Simulation summary

Q: What does r²SCAN give for La2Pt8B [Amm2]?
A: The reflectance (450 nm) is 54 %, the reflectance (550 nm) is 59 %, the reflectance (633 nm) is 62 % and the reflectance (650 nm) is 62 %.

Task: estimate the r²SCAN result for orthorhombic ZnTa2O6 (at 300 K).
Answer: lattice thermal conductivity 3.2 W/(m K), isotopically pure lattice thermal conductivity 3.2 W/(m K), lattice thermal conductivity in 100 nm grains 2.5 W/(m K), lattice thermal diffusivity 1.1 mm²/s, isochoric heat capacity 2.78 MJ/(m³ K) and heat capacity weighted anharmonic linewidth percent of frequency 2.9

Q: What does r²SCAN give for the neutral Cu vacancy (VCu) (next to 4 Cu, 1 Ge and 7 Zn) in Cu6Zn5Ge [P2/m] (24-atom cell)?
A: The mean outward shift of the defect site's first shell of neighbours is -0.030 Å and the largest shift of a host atom is 0.172 Å.

Q: What does PBEsol give for a Co-for-Ni substitution (CoNi) in PtNi2Cu5 [Pbam] (1 in 8)?
A: The density of states within about 0.4 eV of the Fermi level is 0.866 states/eV per atom, the spin polarisation near the Fermi level is -12.70 %, the net spin moment of the cell is 1.883 μB and the largest spin moment on one atom is 1.573 μB.

Q: What does r2SCAN+D4 give for Sb4Te3 [R-3m]?
A: The bulk modulus is 32 GPa.

Task: estimate the r2SCAN+U result for CuCoCrF6 [P-31c].
Answer: volume 12 Å³/atom

Q: What does r²SCAN give for Tl4In2Cr3Hf3Se16 [P2]?
A: The bulk modulus is 33 GPa.

Q: What does r²SCAN give for Ca2Ni3IrAs4 [P-4m2]?
A: The net moment is 0.1 μB/atom.

Q: What does HSE06@PBE give for a 2D form of GeBiSbTe4?
A: The electron affinity is 4.0 eV.

Q: What does HSE06 give for a C-for-O substitution (CO) in Na14Cd2O9 [P-3] (site 6g at 0.04 0.69 0.66) (remark: further charges may be stable)?
A: The transition level above valence band (+4/+2) is 1.48 eV, the transition level below conduction band (+4/+2) is 1.40 eV, the transition level above valence band (+2/+1) is 2.18 eV, the transition level below conduction band (+2/+1) is 0.70 eV, the transition level above valence band (+1/0) is 2.83 eV and the transition level below conduction band (+1/0) is 0.06 eV.

Task: estimate the r²SCAN result for the (101) surface of ThNi2Si2 [I4/mmm] (ending in half a plane of Th over Ni).
Answer: tensile surface stress averaged over directions 1.2 N/m

Task: estimate the PET-MAD-S 1.6 (machine-learned potential) result for CsKYInCl6 [R3].
Answer: lowest optical phonon at the zone centre (negative if imaginary) 33.49 cm⁻¹

Task: estimate the r²SCAN result for Zr2IrGa2 [P4/mnc].
Answer: colour CIELAB (L*) 76, colour CIELAB (a*) 1, colour CIELAB (b*) 1 and colour CIELAB (C*) 1

Task: estimate the r²SCAN result for KNaThF6 [P-3] (at 300 K).
Answer: cubic forces at classical thermal displacements percent of harmonic 20, four phonon percent of heat carrying phonons scattering 12 and tunnelling percent of conductivity 31

Task: estimate the r²SCAN result for Sc2MgAg2 [P4/mbm] (remark: metallic, and in good metals electrons carry most of the heat).
Answer: bulk over shear modulus 3.53, longitudinal sound speed 4.44 km/s, transverse sound speed 2.01 km/s, mean sound speed 2.27 km/s, Debye temperature 245 K and minimum lattice thermal conductivity 0.62 W/(m K)

Task: estimate the BEEF-vdW result for hcp Ga [P63/mmc].
Answer: calculated band gap 0.0 eV
Experimentally, Ga (Cmce) has a band gap of 0 eV (a metal, no gap).

Q: What does HSE06 give for V3O4F2 [Pc]?
A: The sizes of the largest moments within atomic spheres (V) is 1.50 μB.

Q: What does HSE06 give for a B-for-Ge substitution (BGe) in ordered Ge0.1875Si0.8125 [P1] (site 1a at 0 0 0)?
A: The transition level above valence band (0/-1) is 0.03 eV and the transition level below conduction band (0/-1) is 1.07 eV.

Task: estimate the r2SCAN+U+rVV10 result for C2H9CoNO7P2 [P-1].
Answer: elastic constant (C44) 14.4 GPa, elastic constant (C55) 19.2 GPa, elastic constant (C66) 29.3 GPa, elastic constant (C14) -6.3 GPa, elastic constant (C15) -6.8 GPa and elastic constant (C16) -5.9 GPa

Task: estimate the r²SCAN result for Ni4ZnSn [C2/m].
Answer: colour CIELAB (L*) 76, colour CIELAB (a*) 5, colour CIELAB (b*) 7 and colour CIELAB (C*) 8

Q: What does r²SCAN give for the (0001) surface of ScTa2N2 [R-3m]?
A: The surface energy is 2.9 J/m2.

Task: estimate the r²SCAN result for YPd3Zn9 [C2/m].
Answer: states at the Fermi level per eV per atom of its element (Y 4d) 1.27, states at the Fermi level per eV per atom of its element (Pd 4d) 0.19 and states at the Fermi level per eV per atom of its element (Zn 3d) 0.008

Task: estimate the r2SCAN and r2SCAN+rVV10 result for Sr4Te3Se [P2/c].
Answer: static permittivity 10

Task: estimate the r2SCAN+D3(BJ) result for BeZn3Te4 [I-42m] (-2% biaxial strain in the (001) plane).
Answer: calculated band gap 2.2 eV

Q: What does r2SCAN+D3(BJ) give for Sn3S2Se4 [P-3m1] (+3% biaxial strain in the (0001) plane)?
A: The lowest optical phonon at the zone centre (negative if imaginary) is 20.53 cm⁻¹.

Task: estimate the HSE06 result for C4H6N2O4S [P-1].
Answer: calculated least direct gap 3.89 eV and calculated band gap with spin-orbit coupling 3.87 eV

Task: estimate the r2SCAN+rVV10 result for C12H22Co5O14 [P-1].
Answer: energy above hull 88 meV/atom, cohesive energy 4.65 eV/atom and density 2.44 g/cm³

Task: estimate the r²SCAN result for Ag3(AsO4)2 [P21/c].
Answer: volume 14 Å³/atom

Q: What does r²SCAN give for HfFeIr4Zn2 [P4/mmm]?
A: The electrons per atom (filled shells, Zn 3d) is 10 and the band centre from the Fermi level (filled shells, Zn 3d) is -7.10 eV.

Task: estimate the r²SCAN result for Cu2OSe [Cmcm].
Answer: states at the Fermi level per eV per atom of its element (Cu 3d) 0.38, states at the Fermi level per eV per atom of its element (O 2p) 0.28 and states at the Fermi level per eV per atom of its element (Se 4p) 0.58

Q: What does r²SCAN give for InCr2S4 [Fd-3m]?
A: The log moment slope with log volume is 0.43 and the hydrostatic bulk modulus is 83.3 GPa.

Q: What does HSE06 give for the Mg self-interstitial (Mg_i) in ordered Mg0.25Zn0.75O [Pmn21] (remark: further charges may be stable)?
A: The transition level above valence band (+2/+1) is 2.97 eV, the transition level below conduction band (+2/+1) is 0.23 eV, the transition level above valence band (+1/0) is 3.15 eV and the transition level below conduction band (+1/0) is 0.06 eV.